Simulation summary

compound & space group & system & functional & remark & result \\
\hline
zinc-blende SiGe & F-43m & Sb substituting for Si neighboring a F interstitial defect, ordered alloy structure & HSE06 hybrid DFT & F_i(+1) can rearrange into a lower defect; F_i can rearrange into a lower defect & binding energy for p-type limit, EF = Ev (energy released on pairing) -0.35 eV \\
Ba3As2O6 & P-1 & - & r2SCAN shifted to the HSE06 gap & - & n(589 nm) at 30° from c 1.90; real part of the refractive index at 589 nm with the electric field 15° off the b axis 1.93; refractive index n for 589 nm light polarised nearly normal to the b–c plane 1.94 \\